DFT results

| Crystal | Symmetry | Method | Result |
|---|---|---|---|
| TiPtPd2Ge2 | P2/m | PET-OMAD-S (machine-learned potential) | volume of the conventional unit cell 179.5 Å³; number of formula units Z 2 |
| CuGeP<sub>2</sub> | I-42d | SevenNet-l3i5 (machine-learned potential) | volume of the conventional unit cell 306.4 Å³; number of formula units Z 4 |
| hafnium titanate | P-3m1 | r²SCAN | volume of the conventional unit cell (12 atoms) 323.3 Å³ |
| Al<sub>2</sub>BeS<sub>4</sub> | I-4 | HSE06 | volume of the conventional unit cell 267.8 Å³; number of formula units Z 2 |
| Pt<sub>2</sub>GeSi | Pmc2<sub>1</sub> | PET-OMat-S (machine-learned potential) | volume of the conventional unit cell 128.7 Å³; number of atoms in the cell 8 |
| HgCd<sub>3</sub>Te<sub>4</sub> | P-43m | LDA | volume of the conventional unit cell (8 atoms) 265.9 Å³; volume per atom 33.23 Å³ |
| zirconium silicate | Pmn2<sub>1</sub> | r²SCAN | volume of the conventional unit cell (12 atoms) 131.0 Å³ |
| CsGeBr3 | Amm2 | r2SCAN+rVV10 | volume of the conventional unit cell 346.0 Å³; number of formula units Z 2 |
| ZnCd<sub>5</sub>S<sub>3</sub>Te<sub>3</sub> | Cm | r²SCAN | volume of the conventional unit cell 692.1 Å³; number of formula units Z 2 |
| CuBS<sub>2</sub> | R3m | PBEsol | volume of the conventional unit cell (hexagonal axes, Z = 3) 171.4 Å³ |
| PbCsICl<sub>2</sub> | P4/mmm | PBE | volume of the conventional unit cell 213.1 Å³; number of atoms in the cell 5; volume per atom 42.62 Å³ |
| Ta6Bi2O | P-4m2 | r2SCAN+rVV10 | volume of the conventional unit cell 160.3 Å³; number of formula units Z 1 |
| RbNbOCl4 | C2 | HSE06+D3 | volume of the conventional unit cell (14 atoms) 338.7 Å³; volume per atom 24.19 Å³ |
| 6H-silicon carbide | - | rVV10 | volume of the conventional unit cell (Z = 6) 127.2 Å³; volume per atom 10.60 Å³ |
| Hf<sub>3</sub>MgN<sub>4</sub> | Pm-3m | r²SCAN | volume of the conventional unit cell 90.24 Å³; number of atoms in the cell 8; volume per atom 11.28 Å³ |
| Nb3AlC2 | P63/mmc | MACE-MPA-0 (machine-learned potential) | volume of the conventional unit cell (12 atoms) 163.9 Å³ |
| Sn<sub>8</sub>Ni<sub>2</sub>Co | P-1 | BEEF-vdW | volume of the conventional unit cell 252.9 Å³; number of atoms in the cell 11 |
| WCs<sub>2</sub>I<sub>6</sub> | Fm-3m | PET-OMat-S (machine-learned potential) | volume of the conventional unit cell 1664 Å³; number of atoms in the cell 36; volume per atom 46.21 Å³ |
| MgPdPtZr | F-43m | SevenNet-0 (machine-learned potential) | volume of the conventional unit cell 282.7 Å³; number of atoms in the cell 16 |
| Lu<sub>3</sub>Te<sub>2</sub>SeH<sub>3</sub> | R32 | HSE06 | volume of the conventional unit cell (hexagonal axes) 473.8 Å³; number of atoms in the cell 27 |
| Hf3PdCoNiAl3 | P-6 | BEEF-vdW | volume of the conventional unit cell (9 atoms) 146.6 Å³ |
| Mo<sub>3</sub>Ta | Fm-3m | PBEsol+SOC | volume of the conventional unit cell 252.8 Å³; number of atoms in the cell 16 |
| Cs3Au2Cl | P-3m1 | r²SCAN | volume of the conventional unit cell 227.8 Å³; number of atoms in the cell 6; volume per atom 37.96 Å³ |
| Na<sub>2</sub>KCsS<sub>2</sub> | P4mm | r²SCAN | volume of the conventional unit cell (6 atoms) 169.6 Å³; volume per atom 28.27 Å³ |
| Al<sub>3</sub>Fe<sub>2</sub>Si | Fd-3m | r²SCAN | volume of the conventional unit cell 1231 Å³; number of formula units Z 16 |
| PtCuScMg | P4mm | rSCAN | volume of the conventional unit cell (4 atoms) 66.50 Å³ |
| Sn<sub>2</sub>CrHf<sub>6</sub> | P-62m | r²SCAN | volume of the conventional unit cell (Z = 1) 187.5 Å³ |
| lithium gallium selenide | P-4m2 | PBEsol | volume of the conventional unit cell (Z = 1) 92.03 Å³ |
| Pt3AuZn2 | P4/mmm | r²SCAN | volume of the conventional unit cell 89.34 Å³; number of atoms in the cell 6 |
| Ti3AlC2 | P63/mmc | PET-OMat-S (machine-learned potential) | volume of the conventional unit cell (Z = 2) 153.3 Å³; volume per atom 12.77 Å³ |
| zinc-blende MnSe | F-43m | SevenNet-l3i5 (machine-learned potential) | volume of the conventional unit cell 209.8 Å³; number of formula units Z 4; volume per atom 26.22 Å³ |
| BiPd<sub>7</sub>Te<sub>2</sub> | I4/mmm | r²SCAN | volume of the conventional unit cell 378.8 Å³; number of formula units Z 2 |